Calculated properties

Formula; Symmetry; System; Method; γ [mJ/(mol K²)]; experiment
Ba2Mo2CO5; #123; -; PBEsol+DMFT; 11.88; -
V5S4; #87; -; PBEsol+DMFT; 18.900; -
SrCoCuGe2; #119; with the lattice vectors of SrPdCuGe2; PBEsol+DMFT; 19.410; -
IrCoAl2; #123; +2% biaxial strain parallel to (001); PBEsol+DMFT; 6.712; -
Cr8Co; I4/mmm; (110) surface, 11.9 Å film; PBEsol+DMFT; 68.562; -
MnCoS2; #115; sheet, 1 ML; PBEsol+DMFT; 12.448; -
TaRh; #123; -; PBEsol+DMFT; 3.600; -
CrIrTe; #63; at a pressure of 4 GPa; PBEsol+DMFT; 3.429; -
ZrV5; #65; -; PBEsol+DMFT; 38.052; -
Mo2In2C; #194; -1% biaxial strain parallel to (0001); PBEsol+DMFT; 5.170; -
L10 CoPt; P4/mmm; +1% uniaxial strain along [001], other dimensions held; PBEsol+DMFT; 38.94; -
ZrCr6Ge6; #191; -; PBEsol+DMFT; 34.14; -
T′-La2CuO4; I4/mmm; -1.5% biaxial strain in the (100) plane; PBEsol+DMFT; 2.674; -
α-CV2; -; -; PBEsol+DMFT; 4.596; VC0.5 (alloy, orthorhombic, Pbcn): Sommerfeld coefficient = 2.27 mJ/(mol K²)
Ni3Pd; #139; with the lattice vectors of Pt3Pd; PBEsol+DMFT; 220.20; -
vanadium disilicide (VSi2); #70; -; PBEsol+DMFT; 4.482; VSi2 (P6222): Sommerfeld coefficient = 6.06 mJ/(mol K²) (low-temperature specific heat)
MgRh2AgB; #123; -; PBEsol+DMFT; 1.535; -
Sc4FeCo3; I4/mmm; (100) surface, 4.3 Å film; PBEsol+DMFT; 81.44; -
TiHfTaGe6; #3; -; PBEsol+DMFT; 6.606; -
Ti4C2GeZn; P-6m2; on the lattice of Ti4C2GeSn; PBEsol+DMFT; 8.920; -
Al6MoWCo4; #139; with the lattice vectors of Ti6MoWCo4; PBEsol+DMFT; 56.00; -
PtMo2Se2Te4; #187; +1% biaxial strain parallel to (0001); PBEsol+DMFT; 9.000; -
V2TiSi2C5; #156; +1% biaxial strain parallel to (0001); PBEsol+DMFT; 12.65; -
Co4AgRuAl4; P2/m; -; PBEsol+DMFT; 97.07; -
ZrPdSi; Pnma; -; PBEsol+DMFT; 0.504; -
Sr3Ca3V4O14; Cmmm; -; PBEsol+DMFT; 31.22; -
V2O; #164; -; PBEsol+DMFT; 6.777; -
V2AuS4; #44; -; PBEsol+DMFT; 18.585; -
Co2Ni3Cu; #123; -; PBEsol+DMFT; 116.10; -
Nb5Mo; #65; (010) slab, slab thickness = 6.8 Å; PBEsol+DMFT; 22.362; -
Ti2Al3; #69; -; PBEsol+DMFT; 8.885; -
Mn2Fe3Al4; P-3m1; at 12 GPa; PBEsol+DMFT; 71.487; -